Pb(001) on top of C-terminated WC(0001) (tungsten carbide structure) by r2SCAN+rVV10 → work of separation 2.18 J/m², adhesion energy W_ad (capped at twice the metal's surface energy) 0.93 J/m², contact angle 0 °, interfacial distance 1.74 Å
PbZr15O32 (P1, triclinic) by r2SCAN meta-GGA → density ρ 6.07 g/cm^3, E_hull (compound itself excluded from the hull) 9 meV per atom, crystal binding energy relative to isolated atoms 7.29 eV/atom
Ba3Zn2Ga9 (Immm) by r2SCAN meta-GGA → absorptive part of the interband relative permittivity at 0.5 eV 91, absorptive part of the interband relative permittivity at 0.75 eV 53, absorptive part of the interband relative permittivity at 1 eV 39, absorptive part of the interband relative permittivity at 1.25 eV 33, absorptive part of the interband relative permittivity at 1.5 eV 31, absorptive part of the interband relative permittivity at 2 eV 24
Zr5Se7O (R3m, rhombohedral) by MVS → calculated E_g 0.00 eV
NiCu3Ga2 (C2/m, monoclinic) by r2SCAN meta-GGA → R at λ = 450 nm 54 %, R at λ = 550 nm 57 %, R at λ = 633 nm 58 %, R at λ = 650 nm 59 %
Cu2CdSiTe2Se2 (Fmm2) by r2SCAN+rVV10 and r2SCAN → effective e_33 along the optimum direction 0.12 C m⁻², maximum longitudinal piezoelectric strain constant 2.2 pC/N, highest shear-mode piezoelectric charge coefficient 4.4 pC/N, abs(d_h) 0.2 pC/N, largest longitudinal open-circuit electric field per unit uniaxial stress 21.1 mV m/N, highest electromechanical coupling constant K² (thickness mode) 0.1 %
Sc10Ga3Te3 (P-62m, hexagonal) by r2SCAN meta-GGA → stiffness matrix element C11 157 GPa, stiffness matrix element C12 59.9 GPa, stiffness matrix element C13 38.0 GPa, stiffness matrix element C33 130 GPa, stiffness matrix element C44 51.9 GPa
ordered Hg0.5Cd0.5Se (Cm, monoclinic) by r2SCAN + SOC (remark: The undoped crystal's own electrons and holes change the coefficient by 10 μV/K or more up to 10¹⁹ per cm³ at 300 K, up to 10¹⁹ at 600 K and up to 10²⁰ at 900 K, and the second set's often at heavier doping and lower temperature too. Those values, of which some even have their sign reversed, hang on the gap, and on giving electrons and holes the same relaxation time. r2SCAN usually makes a gap too narrow. HSE06 gives these bands a gap of 0.54 eV) → intrinsic conductivity normalised by the scattering time τ along the axis of highest σ at 300 K 0.18 ×10¹⁸ per Ω m s, intrinsic conductivity normalised by the scattering time τ along the axis of highest σ at 600 K 0.82 ×10¹⁸ per Ω m s, intrinsic conductivity normalised by the scattering time τ along the axis of highest σ at 900 K 1.8 ×10¹⁸ per Ω m s, undoped electrical conductivity over relaxation time along the second principal axis at 300 K 0.17 ×10¹⁸ per Ω m s, undoped electrical conductivity over relaxation time along the second principal axis at 600 K 0.78 ×10¹⁸ per Ω m s, undoped electrical conductivity over relaxation time along the second principal axis at 900 K 1.7 ×10¹⁸ per Ω m s
Sr3Fe2TiO9 (P4/mmm, tetragonal) by HSE06 hybrid DFT → max abs(m) in Fe atomic spheres 3.53 μ_B
Bi2RuO6 (C2/m, monoclinic) by HSE06 hybrid DFT → max abs(m) in Ru atomic spheres 0.82 μ_B
Ba5Re3O15(NO3) (P63cm) by r2SCAN meta-GGA → band-gap shift per unit pressure -31.7 meV/GPa, calculated change in band gap per unit volumetric strain 1.71 eV, calculated slope of the minimum direct gap vs. ln(V/V_0) 1.63 eV, B 54.0 GPa
Ba2NF (R-3m, rhombohedral), (0001)-plane biaxial strain: +2.4% by DFT (PBEsol) → lowest Γ-point phonon frequency excluding acoustic modes (imaginary reported as negative) -42.06 cm⁻¹
Rb3V2Cl9 (P6_3/mmc, hexagonal) by r2SCAN+U+rVV10 → number of 4p electrons per rubidium atom in filled states 6.0, mean energy of the filled rubidium 4p states measured from the valence band edge -9.66 eV, number of 3d electrons per vanadium atom in filled states 3.4, mean energy of the filled vanadium 3d states measured from the valence band edge -2.12 eV, number of 3p electrons per chlorine atom in filled states 5.5, mean energy of the filled chlorine 3p states measured from the valence band edge -2.65 eV
CdMnV2O7 (C2, monoclinic) by r2SCAN+U → total magnetic moment per atom 0.00 μ_B/atom
WSnS2Te2 (Cm), As substituting for Te (9-fold site), 1 in 12 by rev-vdW-DF2 (remark: doubtful: it includes the strain energy of another functional's geometry) → ΔE_sub 0.27 eV
HgMnTe3O12 (P2/c) by r2SCAN+U → calculated E_g 2.05 eV